compound, symmetry, functional, result
SrMgHfPt2, #119, r2SCAN, cell volume V (Z = 2) 224.8 Å³
HoSBr, Pmmn, optB86b-vdW, cell volume V 171.2 Å³; number of formula units Z 2
TiCoB, #189, r2SCAN, cell volume V 90.99 Å³; number of formula units Z 3; volume per atom 10.11 Å³
NaAlPo2, #140, PBEsol, cell volume V 483.3 Å³; number of formula units Z 4
Ta5V2, #166, LDA, cell volume V (hexagonal axes) 336.1 Å³; number of atoms in the cell 21
HfZrP2Cl2, Pm, PBE+D3(BJ), cell volume V 136.6 Å³; number of formula units Z 1; volume per atom 22.77 Å³
KBa3PbBi, #26, r2SCAN+rVV10, cell volume V (Z = 2) 523.1 Å³; volume per atom 43.59 Å³
Rb8Sr6Lu6SnTe7O42, #148, r2SCAN, cell volume V (hexagonal axes) 2900 Å³; number of atoms in the cell 210
L12 Pt3Pd, -, PET-OMat-S (machine-learned potential), cell volume V 61.96 Å³; number of atoms in the cell 4; volume per atom 15.49 Å³
Hf2Ge, I4/mcm, MACE-MPA-0 (machine-learned potential), cell volume V (12 atoms) 232.3 Å³; volume per atom 19.36 Å³
barium cuprate, #65, HSE06, cell volume V 120.5 Å³; number of atoms in the cell 8
GST-124, #160, LDA, cell volume V (hexagonal axes) 635.9 Å³; number of formula units Z 3